trirutile MgSb2O6 | PBEsol | unit cell volume (18 atoms) 203.9 Å³ | volume per atom 11.33 Å³
Hf3Zr4In in Pmm2, #25 | MACE-MPA-0 (machine-learned potential) | unit cell volume 182.3 Å³ | number of formula units Z 1
TlInF2 in Amm2, #38 | HSE06 | volume of the unit cell (Z = 2) 185.2 Å³
ScAgTe2 in R3m | HSE06 | unit-cell volume (hexagonal axes) 351.8 Å³ | number of atoms in the cell 12 | volume per atom 29.31 Å³
HfTiB2 in Pmc2_1, #26 | PET-MAD-S 1.6 (machine-learned potential) | unit cell volume 94.40 Å³ | number of formula units Z 2
SrMg5In2 in Immm, #71 | r2SCAN+rVV10 | unit cell volume (16 atoms) 422.4 Å³
C10H24P2O4 in C2/m, #12 | PET-MAD-S 1.6+D3(BJ) (machine-learned potential) | volume of the conventional unit cell (80 atoms) 738.0 Å³ | volume per atom 9.225 Å³
PtPdTe3S in P3m1 | rVV10 | volume of the unit cell (6 atoms) 144.7 Å³ | volume per atom 24.11 Å³
TiGe3O8 in Cmmm, #65 | r2SCAN | volume of the unit cell (Z = 2) 230.4 Å³ | volume per atom 9.600 Å³
ZrSn2S2Se4 in P-3m1, #164 | optB88-vdW | unit cell volume (Z = 1) 231.6 Å³
BiGa3O6 in C2/c, #15 | r2SCAN | unit cell volume 482.8 Å³ | number of atoms in the cell 40
Zr4GaSiC2 in P-6m2, #187 | SevenNet-l3i5 (machine-learned potential) | unit cell volume (8 atoms) 133.9 Å³
Cd4SSe3 in Pmm2 | MACE-MPA-0 (machine-learned potential) | cell volume V 233.7 Å³ | number of atoms in the cell 8
BeCd3Te3Se in R3m, #160 | PBEsol | volume of the conventional unit cell (hexagonal axes, 24 atoms) 702.2 Å³
KAgReBrCl5 in P1, #1 | PBEsol | unit cell volume (9 atoms) 253.6 Å³ | volume per atom 28.18 Å³
CuGaS2 in F-43m, #216 | SevenNet-0 (machine-learned potential) | unit cell volume 1247 Å³ | number of atoms in the cell 64
V2WSi2 in P4/mbm, #127 | PET-OMAD-S (machine-learned potential) | volume of the unit cell 131.9 Å³ | number of formula units Z 2
spinel Hf3N4 | PET-OMat-S (machine-learned potential) | unit cell volume (Z = 8) 744.0 Å³
Fe2SBr2 in Pnma, #62 | r2SCAN+rVV10 | cell volume (Z = 4) 413.2 Å³
Sc3SiTe2 in Immm, #71 | r2SCAN+rVV10 | unit cell volume 283.8 Å³ | number of atoms in the cell 12
Li2HgSiSe3Te in Cm, #8 | MACE-MPA-0 (machine-learned potential) | unit-cell volume 421.2 Å³ | number of formula units Z 2
Na7Co2O6 in C2/c | optB88-vdW | unit-cell volume (Z = 4) 852.6 Å³
VRu3 in Imm2, #44 | PBEsol | cell volume 105.8 Å³ | number of atoms in the cell 8 | volume per atom 13.23 Å³
Cs2BaSiO4 in P2_1/m, #11 | r2SCAN | volume of the conventional unit cell 324.2 Å³ | number of atoms in the cell 16